{"compound": "Ti3Mo", "space_group": "Immm", "method": "DFT-r2SCAN", "unit cell volume (Z = 2) [Å³]": 133.0}
{"compound": "Al2CoPt", "space_group": "P2_1", "method": "MACE-MPA-0 (machine-learned potential)", "unit cell volume [Å³]": 107.8, "number of formula units Z": 2}